Calculations on MoTe2 on HfNCl with r²SCAN+rVV10 with HSE06 band edges yield a CBO (top layer relative to the bottom layer) of 0.442 eV.
With r²SCAN+U+rVV10, we obtain for the triclinic CoAuF$_{6}$(111) surface (P$\bar{1}$) (terminated by F (out of CoAuF$_{2}$), with a half layer of F, a half layer of F, CoAuF (out of CoAuF$_{2}$) and 2 F beneath) a sphere-integrated magnetisation of the outermost cobalt atoms of 2.89 μ_B.
Calculations on hexagonal Nb$_{2}$Mo$_{2}$AlC$_{3}$ (P6$_{3}$/mmc) with r²SCAN (remark: metallic, and in good metals electrons carry most of the heat) yield a B/G of 1.85, a longitudinal wave velocity of 7.44 km s⁻¹, a v$_{t}$ of 4.17 km s⁻¹, an average sound velocity of 4.64 km s⁻¹, a Debye temp. of 596 K and a minimum phonon thermal conductivity of 1.6 W/m·K.
With r²SCAN, we obtain for Sr2MgSi2O7 (P21/c) a calculated direct gap E$_{g}$^dir of 5.26 eV.
Calculations on cubic NaLa$_{2}$Os$_{3}$O$_{11}$ (Pn$\bar{3}$) with r²SCAN yield a largest atomic magnetic moment of 1.12 μ_B, a magnetization of 0.00 T and a ferromagnetic stabilization energy relative to the lowest competing magnetic order of -213 meV per magnetic atom.
Calculations on cubic ZrRuNiAl (F$\bar{4}$3m) with r²SCAN yield a C$_{44}$ of 84.80 GPa, a Poisson's ratio (Voigt–Reuss–Hill average) of 0.373, a polycrystalline longitudinal elastic wave velocity v$_{l}$ of 5.660 km s⁻¹, an aggregate shear-wave velocity V$_{S}$ of 2.544 km s⁻¹ and a θ$_{D}$ from elastic constants of 347.8 K.
With r²SCAN+rVV10, we obtain for the orthorhombic SrCuScTe$_{3}$(010) surface (Cmcm) a specific surface energy of 0.59 J/m².
With r²SCAN, we obtain for tetragonal Pd$_{9}$AgSb$_{2}$ (P4/mmm) an average net Bader charge per Pd atom of -0.17 e, an average net Bader charge per Ag atom of 0.12 e and an average net Bader charge per Sb atom of 0.70 e.
Calculations on tetragonal CaVIrGe$_{2}$ (I$\bar{4}$m2) with SevenNet-l3i5 (machine-learned potential) yield a frequency of the lowest Γ-point optical mode (negative values denote imaginary frequencies) of 45.49 cm⁻¹.
With r²SCAN, we obtain for Cr2NiIr9 (P4/mmm) an elastic constant C$_{11}$ of 510 GPa, an elastic constant C$_{12}$ of 214 GPa, an elastic constant C$_{13}$ of 212 GPa, an elastic constant C$_{33}$ of 512 GPa, an elastic constant C$_{44}$ of 236 GPa and an elastic constant C$_{66}$ of 252 GPa.
With r²SCAN+SOC, we obtain for CoCu (R-3m) (at 10 GPa) a net magnetic moment μ of 0.87 μB per atom.
With HSE, we obtain for trigonal BaCoAsO$_{6}$ (P312) a frequency of the lowest Γ-point optical mode (negative values denote imaginary frequencies) of 92.14 cm⁻¹.